r2SCAN run on Fe2Pd8Ge [#12] finished: E_hull = 44 meV atom⁻¹, cohesive energy per atom = 4.40 eV/atom, DOS at the Fermi level = 0.48 per eV per atom, bare electronic specific heat coefficient γ = 12.5 mJ/(mol K²), ρ_calc = 10.73 g/cm³
r2SCAN+U run on Ce4U2O11 [#5] finished: E_hull = 59 meV atom⁻¹, DOS at the Fermi level = 1.03 per eV per atom, bare electronic specific heat coefficient γ = 41.3 mJ/(mol K²), ρ_calc = 8.01 g/cm³, density of states at the Fermi energy including spin-orbit interaction = 1.02 per eV per atom
r2SCAN run on Y3Mg3Ag2Al [#189] finished: E_hull = 50 meV atom⁻¹, cohesive energy per atom = 3.26 eV/atom, DOS at the Fermi level = 0.65 per eV per atom, bare electronic specific heat coefficient γ = 13.86 mJ/(mol K²), ρ_calc = 4.54 g/cm³
r2SCAN+rVV10 run on La3PdN [#10] finished: E_hull = 94 meV atom⁻¹, cohesive energy per atom = 5.28 eV/atom, DOS at the Fermi level = 0.51 per eV per atom, bare electronic specific heat coefficient γ = 6.05 mJ/(mol K²), ρ_calc = 7.20 g/cm³
r2SCAN run on YScCu [#189] finished: E_hull = 10 meV atom⁻¹, cohesive energy per atom = 4.19 eV/atom, DOS at the Fermi level = 0.55 per eV per atom, bare electronic specific heat coefficient γ = 3.93 mJ/(mol K²), ρ_calc = 4.90 g/cm³
r2SCAN run on Mg2FeIrGe2 [#72] finished: E_hull = 76 meV atom⁻¹, cohesive energy per atom = 4.12 eV/atom, DOS at the Fermi level = 0.20 per eV per atom, bare electronic specific heat coefficient γ = 2.88 mJ/(mol K²), ρ_calc = 7.35 g/cm³, formation energy with SOC = -0.287 eV/atom
r2SCAN run on ScRhPdPt [#47] finished: E_hull = 42 meV atom⁻¹, cohesive energy per atom = 5.66 eV/atom, DOS at the Fermi level = 1.01 per eV per atom, bare electronic specific heat coefficient γ = 9.48 mJ/(mol K²), ρ_calc = 12.12 g/cm³, formation energy with SOC = -0.842 eV/atom
r2SCAN run on Y5CS5 [C2/m] finished: E_hull = 19 meV atom⁻¹, cohesive energy per atom = 5.99 eV/atom, DOS at the Fermi level = 0.19 per eV per atom, bare electronic specific heat coefficient γ = 5.0 mJ/(mol K²), ρ_calc = 4.21 g/cm³